Calculated properties

Formula	Symmetry	Theory	Strain at the best match to ZnO(0001) that keeps its symmetry [%]	Smallest cell that fits ZnO(0001) within 2% [Å²]	Strain at the best simple match to ZnO(0001) that keeps its symmetry [%]	Strain at the best simple match to ZnO(0001) [%]
Re2Si	P-62m, No. 189	DFT (r2SCAN)	6.3	190	6.3	6.3